Simulation summary

tetragonal SnGe in I-4m2 / r2SCAN meta-GGA / unit-cell volume 92.14 Å³ / number of atoms in the cell 4